First-principles data

Calculations on Ti<sub>3</sub>FeNi<sub>2</sub> (No. 65) with r2SCAN yield an energy above the hull (EAH) of 45 meV/atom, an E<sub>coh</sub> per atom of 4.97 eV atom⁻¹, a DOS(E<sub>F</sub>) of 0.96 per eV per atom, a Sommerfeld parameter γ from the bare DOS at E<sub>F</sub> of 13.62 mJ/(mol K²) and a density ρ of 6.56 g/cm3.
Calculations on SrIn2Sn2 (I4/mmm) with r2SCAN yield an energy above the hull (EAH) of 97 meV/atom, an E<sub>coh</sub> per atom of 2.91 eV atom⁻¹, a DOS(E<sub>F</sub>) of 0.45 per eV per atom, a Sommerfeld parameter γ from the bare DOS at E<sub>F</sub> of 5.35 mJ/(mol K²), a density ρ of 5.98 g/cm3 and a ΔH<sub>f</sub> (incl. SOC) of -0.293 eV atom⁻¹.
Calculations on Mn<sub>2</sub>Pd<sub>3</sub>O<sub>8</sub> (No. 12) with r2SCAN+U yield a S<sub>vib</sub>(50 K) of 13 J/(mol K), a S<sub>vib</sub>(100 K) of 52 J/(mol K), a S<sub>vib</sub>(200 K) of 146 J/(mol K), a S<sub>vib</sub>(298 K) of 231 J/(mol K), a S<sub>vib</sub>(600 K) of 425 J/(mol K) and a S<sub>vib</sub>(1000 K) of 582 J/(mol K).
Calculations on Ba2Cu3AgAs4 (P-4m2) with r2SCAN yield an energy above the hull (EAH) of 31 meV/atom, an E<sub>coh</sub> per atom of 3.60 eV atom⁻¹, a DOS(E<sub>F</sub>) of 0.41 per eV per atom, a Sommerfeld parameter γ from the bare DOS at E<sub>F</sub> of 9.6 mJ/(mol K²) and a density ρ of 6.99 g/cm3.
Calculations on Ti2Pt3 (Immm) with PBEsol+DMFT yield an electronic specific heat coefficient of 12.385 mJ/(mol K²).
Calculations on Ba6Pd2S (P21/c) with r2SCAN yield an energy above the hull (EAH) of 98 meV/atom, an E<sub>coh</sub> per atom of 3.35 eV atom⁻¹, a DOS(E<sub>F</sub>) of 0.71 per eV per atom, a Sommerfeld parameter γ from the bare DOS at E<sub>F</sub> of 14.94 mJ/(mol K²) and a density ρ of 4.52 g/cm3.
With PBEsol+DMFT, we obtain for Nb<sub>2</sub>Co<sub>7</sub> (No. 12) an electronic specific heat coefficient of 60.966 mJ/(mol K²).
Calculations on Rb<sub>3</sub>KNa<sub>2</sub>Bi<sub>2</sub> (No. 156) with r2SCAN+rVV10 yield a constant-volume heat capacity at 50 K of 131.2 J/(mol K), a constant-volume heat capacity at 100 K of 176.0 J/(mol K), a constant-volume heat capacity at 200 K of 192.8 J/(mol K), a constant-volume heat capacity at 298 K of 196.8 J/(mol K), a constant-volume heat capacity at 600 K of 199.2 J/(mol K) and a constant-volume heat capacity at 1000 K of 199.2 J/(mol K).
With r2SCAN+rVV10, we obtain for amorphous In<sub>26.4</sub>Sn<sub>9.4</sub>Ge<sub>1.9</sub>O<sub>62.3</sub> (remark: a learned potential made the glass) a vibrational entropy at 300 K of 2.60 k_B per atom and a zero-point vibrational energy of 63.5 meV/atom.
Calculations on Zr<sub>2</sub>CuGeSi<sub>3</sub> (No. 63) with r2SCAN yield an energy above the hull (EAH) of 14 meV/atom, an E<sub>coh</sub> per atom of 5.32 eV atom⁻¹, a DOS(E<sub>F</sub>) of 0.27 per eV per atom, a Sommerfeld parameter γ from the bare DOS at E<sub>F</sub> of 4.41 mJ/(mol K²) and a density ρ of 5.86 g/cm3.
With PBEsol+DMFT, we obtain for MgTi<sub>2</sub>O<sub>4</sub> (No. 63) (biaxially strained by -3% in the (001) plane) an electronic specific heat coefficient of 7.630 mJ/(mol K²).
With r2SCAN, we obtain for Sr<sub>2</sub>Ir<sub>4</sub>ZnGa<sub>3</sub> (No. 115) an energy above the hull (EAH) of 45 meV/atom, an E<sub>coh</sub> per atom of 4.76 eV atom⁻¹, a DOS(E<sub>F</sub>) of 0.34 per eV per atom, a Sommerfeld parameter γ from the bare DOS at E<sub>F</sub> of 7.9 mJ/(mol K²), a density ρ of 10.7 g/cm3 and a ΔH<sub>f</sub> (incl. SOC) of -0.534 eV atom⁻¹.